Calculated properties

Q: What does r2SCAN give for SeY (space group P63/mmc, hexagonal)?
A: The magnetic moment is 0.00 μB/atom.

Task: estimate the r²SCAN+rVV10 result for ZnO(0001)A/MgBr2(0001).
Answer: work of separation per unit area 0.582 J/m^2, smallest cross-interface atomic separation 1.93 Å and interface dipole -0.876 eV

Q: What does r²SCAN+rVV10 give for non-crystalline 33.3In2O3-66.7ZnO (mol%) (remark: a learned potential made the glass)?
A: The ⟨Z*⟩ of In is 3.21 e, the ⟨Z*⟩ of O is -2.13 e and the ⟨Z*⟩ of Zn is 2.13 e.

Q: What does PBEsol+DMFT give for FeCoPdMn (space group I-4m2)?
A: The maximum dynamically screened moment of a d shell in the paramagnetic state is 3.243 Bohr magnetons and the largest equal-time local magnetic moment of any d shell is 3.486 Bohr magnetons.

Task: estimate the PBEsol result for Ag2CsF6K (space group I422, tetragonal).
Answer: cell volume per atom 16.5 Å³ per atom

Task: estimate the r²SCAN with HSE06 band edges result for Co on top of Ge(110).
Answer: n-SBH 0.63 eV and p-SBH 0.03 eV
In experiments on Co on Ge, the Schottky barrier for electrons is 0.5 eV (300 K, n-type, highest reported value).

Q: What does r2SCAN give for La2CuS4 (space group P21/m)?
A: The single-crystal elastic constant C44 is 36.6 GPa, the single-crystal elastic constant C55 is 43.7 GPa, the single-crystal elastic constant C66 is 37.2 GPa, the single-crystal elastic constant C15 is -12.0 GPa, the single-crystal elastic constant C25 is 2.0 GPa and the single-crystal elastic constant C35 is 0.5 GPa.

Q: What does r2SCAN give for FH4KO4 (space group Pbca, orthorhombic)?
A: The energy above the ground-state hull is 192 meV/atom, the cohesive energy E_c is 3.28 eV/atom and the mass density is 2.09 g/cc.

Q: What does r²SCAN+rVV10 with HSE06 band edges give for GaS(0001)/InSb(111)A?
A: The valence-band offset (film minus the substrate) is -1.89 eV and the conduction-band offset (film minus the substrate) is 0.30 eV.

Task: estimate the r²SCAN+rVV10 result for Rb3VTeSe3 (space group R3m).
Answer: energy above the ground-state hull 52 meV/atom, cohesive energy E_c 3.40 eV/atom, mass density 3.98 g/cc and formation energy E_f calculated with spin–orbit coupling (SOC) -1.143 eV/atom

Q: What does r²SCAN+D3(BJ) give for a nanosheet of ClLiO2 (space group P42/ncm, tetragonal) (N = 3 layers)?
A: The energy of cleavage is 0.35 J/m^2.

Task: estimate the r²SCAN+rVV10 result for the F2NiS6 (11-1) surface (space group C2/m, monoclinic) (terminated by 2 S over F, from the bulk band edges).
Answer: E_vac − E_CBM 4.60 eV

Task: estimate the r²SCAN+rVV10 result for non-crystalline B68H27N5 (mass density 1.881 g cm⁻³) (remark: a learned potential made the glass; the alloy has partly unmixed; this method failed its lab check; its conductivities tend to be low).
Answer: κ_AF at 100 K 0.329 W/mK, κ_AF at 150 K 0.522 W/mK, κ_AF at 200 K 0.688 W/mK, κ_AF at 250 K 0.824 W/mK, κ_AF at 400 K 1.08 W/mK and κ_AF at 500 K 1.18 W/mK

Task: estimate the HSE06 + spin-orbit coupling result for holes in X2-O5Sc2Si.
Answer: Seebeck coefficient S at T = 600 K and doping concentration 1e+18 cm⁻³ 768 uV/K, Seebeck coefficient S at T = 600 K and doping concentration 1e+19 cm⁻³ 570 uV/K, Seebeck coefficient S at T = 600 K and doping concentration 1e+20 cm⁻³ 371 uV/K and Seebeck coefficient S at T = 600 K and doping concentration 1e+21 cm⁻³ 166 uV/K

Q: What does SCAN+rVV10 give for Cd_Al (4-fold site) in AlSr (space group Cmcm, orthorhombic) (1 of 16 replaced)?
A: The electronic DOS in a window of about ±0.4 eV centered on the Fermi energy is 0.676 states/eV per atom.

Q: What does r²SCAN+U give for As2Co2O8Sr (space group P-1, triclinic)?
A: The average Bader volume of Sr is 17.3 Å3, the average Bader volume of Co is 9.8 Å3, the average Bader volume of As is 7.6 Å3 and the average Bader volume of O is 14.4 Å3.

Task: estimate the r2SCAN result for As3Hf2KTe6Zr4 (space group Amm2, orthorhombic).
Answer: mass density 5.90 g/cc, E_compound − E_competing phases 42 meV/atom, cohesive energy E_c 4.83 eV/atom and DOS at E_F 0.29 per eV per atom

Q: What does r²SCAN + spin-orbit coupling give for Cu3POSe3 (space group Cm) (remark: The undoped crystal's own electrons and holes change the coefficient by 10 μV/K or more up to 10¹⁸ per cm³ at 600 K and up to 10¹⁹ at 900 K, and the second set's often at heavier doping and lower temperature too. Those values, of which some even have their sign reversed, hang on the gap, and on giving electrons and holes the same relaxation time. r2SCAN usually makes a gap too narrow. HSE06 gives these bands a gap of 1.28 eV)?
A: The σ/τ at zero doping and T = 300 K is 7.8e-05 ×10¹⁸ per Ω m s, the σ/τ at zero doping and T = 600 K is 0.027 ×10¹⁸ per Ω m s and the σ/τ at zero doping and T = 900 K is 0.25 ×10¹⁸ per Ω m s.

Task: estimate the r2SCAN result for AmC2FO6Ra (space group R-3m, rhombohedral).
Answer: m*_DOS (electrons) 15 m₀, N_C (300 K) 1.5e+21 cm^-3, energy offset of the next same-spin conduction band 0.00 eV, ΔE from CBM to opposite-spin CBM 2.57 eV, effective mass of holes 13 m₀ and hole density-of-states effective mass 8.4 m₀

Task: estimate the LDA result for Ba2HfO4 (space group I4/mmm, tetragonal).
Answer: cell volume per atom 16.1 Å³ per atom

Task: estimate the HSEsol result for TiTa2NbC4 (space group P4mm).
Answer: theoretical energy gap 0.00 eV

Task: estimate the r2SCAN result for YCoCuSi2 (space group I-4m2).
Answer: occupation n_3p per Si atom 3.2 and centroid of the occupied Si 3p PDOS (E_F = 0) -3.71 eV

Task: estimate the HSE06 + spin-orbit coupling result for holes in ordered In0.75Ga0.25P (space group P-43m, cubic).
Answer: Seebeck coefficient S at T = 900 K and doping concentration 1e+18 cm⁻³ 688 uV/K, Seebeck coefficient S at T = 900 K and doping concentration 1e+19 cm⁻³ 490 uV/K, Seebeck coefficient S at T = 900 K and doping concentration 1e+20 cm⁻³ 296 uV/K and Seebeck coefficient S at T = 900 K and doping concentration 1e+21 cm⁻³ 123 uV/K

Task: estimate the r2SCAN result for InLuO3 (space group P63cm, hexagonal) (T = 300 K).
Answer: phonon frequency at which cumulative κ_lat reaches 50% of the total 50 cm^-1 and phonon frequency at which cumulative κ_lat reaches 90% of the total 122 cm^-1

Q: What does r²SCAN+rVV10 with HSE06 band edges give for monolayer antimonene in contact with Al(110) (remark: this method failed a lab check: a barrier's change between two contacts, against spectra)?
A: The n-SBH is 0.724 eV and the p-SBH is 0.745 eV.

Task: estimate the r2SCAN result for InNi2Sr (space group R-3m, rhombohedral).
Answer: mean net atomic charge of Sr from Bader analysis 1.35 e, mean net atomic charge of Ni from Bader analysis -0.60 e and mean net atomic charge of In from Bader analysis -0.14 e

Q: What does PBEsol give for Mn4PtTa (space group F-43m, cubic)?
A: The lowest zone-centre optic mode frequency (negative when imaginary) is 126.6 cm^-1.

Task: estimate the r2SCAN result for AlGeV (space group Fdd2, orthorhombic).
Answer: single-crystal elastic constant C44 60.7 GPa, single-crystal elastic constant C55 85.7 GPa and single-crystal elastic constant C66 91.2 GPa

Q: What does r2SCAN give for Na4S4Si (space group P-421c, tetragonal)?
A: The principal component of the electric field gradient at the sodium site is -0.83 ×10²¹ V/m², the Na-site field-gradient asymmetry parameter is 0.47, the absolute value of the nuclear quadrupole coupling constant of sodium is 2.09 MHz, the highest-frequency Na NQR line is 1.08 MHz, the principal component of the electric field gradient at the silicon site is 0.35 ×10²¹ V/m² and the Si-site field-gradient asymmetry parameter is 0.00.

Q: What does PBEsol give for Cd14Ga3Y2 (space group R-3m, rhombohedral)?
A: The cell volume per atom is 21.0 Å³ per atom.

Q: What does GW (G₀W₀@r²SCAN) give for Cl3KMn (space group P4/mbm, tetragonal)?
A: The theoretical energy gap is 6.29 eV.

Task: estimate the r²SCAN+U+rVV10 result for Br2Cl5Mn2Rb3 (space group I4/mmm, tetragonal).
Answer: m* of holes parallel to the (001) plane 5.9 m₀ and hole effective mass along c 2.4 m₀